We ran PET-OMat-S (machine-learned potential) on Li₃CeBi₂ (space group P3̄m1) and found that its lowest optical phonon frequency at Γ (imaginary shown as negative) is 61.54 cm^-1.
When PdAlTe₄ (space group C2/m) is calculated with PBEsol, the lowest optical phonon frequency at Γ (imaginary shown as negative) is 59.79 cm^-1.
We ran PBEsol on Ca₂FeO₃ (space group P3̄m1) and found that its lowest optical phonon frequency at Γ (imaginary shown as negative) is 121.4 cm^-1.
We ran r2SCAN on Y₂CN₂O₂ (space group P3̄m1) (cell parameters taken from Lu₂CN₂O₂) and found that its lowest optical phonon frequency at Γ (imaginary shown as negative) is 117.5 cm^-1, its mean clamped-ion dielectric constant is 3.869, its zero-frequency electronic refractive index (directional average) is 1.967 and its n_e − n_o is 0.278.
When Y₃AlO (space group Pm3̄m) is calculated with SG4, the lowest optical phonon frequency at Γ (imaginary shown as negative) is 152.1 cm^-1.
When Si₃NbC₂N₂ (space group R3m) is calculated with PET-OMat-S (machine-learned potential), the lowest optical phonon frequency at Γ (imaginary shown as negative) is -178.1 cm^-1.
When Ir3Ni (space group P4/mmm) is calculated with r2SCAN, the lowest optical phonon frequency at Γ (imaginary shown as negative) is 105.7 cm^-1.
We ran PET-OMat-S (machine-learned potential) on PtCo4Pd (space group P3m1) and found that its lowest optical phonon frequency at Γ (imaginary shown as negative) is 47.76 cm^-1.